Simulation summary

At the r2SCAN level, the (100) face of orthorhombic Hf2Ga3 (No. 43) (terminated by HfGa over Ga) shows an E_surf of 1.66 J/m^2.

At the r2SCAN level, the (11-20) face of trigonal Zr2TaSiC4 (No. 156) (5.1 Å film) shows an E_surf of 1.72 J/m^2.

At the r2SCAN level, the (221) face of tetragonal Nb3Ir (No. 123) shows an E_surf of 2.27 J/m^2.

At the r2SCAN level, the (11-21) face of hexagonal SrCo2Ga3 (No. 191) shows an E_surf of 0.94 J/m^2.

According to r2SCAN, the (31-1) surface of Na2Mg3F8 (C2/m) has an E_surf of 0.52 J/m^2.

According to vdW-DF-cx, the (101) face of tetragonal BaSc2As2 (No. 139) (4.2 Å film) (remark: doubtful: it includes the strain energy of another functional's geometry) has an E_surf of 1.03 J/m^2.

According to PBEsol, the (20-1) surface of Ta3AlSi5 (C2) has an E_surf of 2.23 J/m^2.

According to r2SCAN, the (130) face of orthorhombic Sr2ZnHfS5 (No. 36) (terminated by S over S and S) has an E_surf of 0.64 J/m^2.

At the r2SCAN level, the (101) face of orthorhombic Zn2GeAs4 (No. 62) (terminated by Zn2As over As) shows an E_surf of 0.55 J/m^2.

At the r2SCAN+rVV10 level, the (101) face of tetragonal CdZnSn2As4 (No. 82) shows an E_surf of 0.86 J/m^2.

According to r2SCAN, the (110) face of Ruddlesden-Popper Sr2SnO4 (No. 139) (terminated by half a plane of O over Sr2SnO2) has an E_surf of 1.06 J/m^2.

According to PBEsol, the (10-12) face of hexagonal LuScVMoC4 (No. 187) has an E_surf of 2.32 J/m^2.

According to r2SCAN, the (010) face of orthorhombic Cu4Te5Se (No. 59) has an E_surf of 0.25 J/m^2.

At the r2SCAN level, the (001) face of tetragonal Zr3Ru (No. 123) shows an E_surf of 1.66 J/m^2.

According to r2SCAN+U, the (110) surface of Mg2NiTa2O8 (C2/c) (ending in O over O) has an E_surf of 1.50 J/m^2.

According to r2SCAN, the (10-1) face of monoclinic Pd2ZnSi (No. 4) has an E_surf of 1.22 J/m^2.

According to r2SCAN, the (10-10) face of hexagonal ScMn6Si6 (No. 191) has an E_surf of 1.85 J/m^2.

According to r2SCAN+rVV10, the (011) face of triclinic Ba2PdH4 (No. 1) (remark: may be polar) has an E_surf of 0.68 J/m^2.

According to r2SCAN, the (001) surface of Sr2Ga2S5 (Pbca) (ending in Sr over S) has an E_surf of 0.63 J/m^2.

At the r2SCAN+rVV10 level, the (001) surface of Li2HfTe3 (C2/m) (remark: may be polar) shows an E_surf of 0.81 J/m^2.

At the r2SCAN level, the (10-14) face of hexagonal Ba3Y4O9 (No. 182) (remark: may be polar) shows an E_surf of 1.02 J/m^2.

According to r2SCAN+rVV10, the (11-1) face of monoclinic Ag2PbSe3 (No. 9) (remark: perhaps lowered by a distortion) has an E_surf of 0.38 J/m^2.

According to r2SCAN, the (011) surface of Tc4Fe3Ga2 (P-1) has an E_surf of 2.28 J/m^2.

At the r2SCAN+rVV10 level, the (232) face of triclinic Cs6NaPb5Br18 (No. 2) shows an E_surf of 0.24 J/m^2.

According to r2SCAN+U+rVV10, the (001) face of triclinic Na2Fe3O6 (No. 2) (remark: may be polar) has an E_surf of 0.91 J/m^2.

At the r2SCAN level, the (001) face of tetragonal LaYTi2O5S2 (No. 107) shows an E_surf of 0.31 J/m^2.

At the r2SCAN+rVV10 level, the (131) face of orthorhombic SrNiAs2 (No. 63) (no spin) shows an E_surf of 0.87 J/m^2.

According to r2SCAN, the (010) face of orthorhombic Hf3Fe2Si3 (No. 63) has an E_surf of 1.89 J/m^2.

At the r2SCAN level, the (10-10) face of C14 NbFe2 shows an E_surf of 2.64 J/m^2.

At the r2SCAN level, the (123) face of tetragonal LiCuBeSnS4 (No. 82) (remark: may be polar) shows an E_surf of 0.62 J/m^2.

At the HSE06 level, the (110) face of cubic TiRhCuSn (No. 216) (4.4 Å film) (remark: doubtful: it includes the strain energy of another functional's geometry) shows an E_surf of 1.58 J/m^2.

At the r2SCAN level, the (010) face of monoclinic ZnGeAsP (No. 9) (terminated by ZnGeAsP over ZnGeAsP) shows an E_surf of 0.81 J/m^2.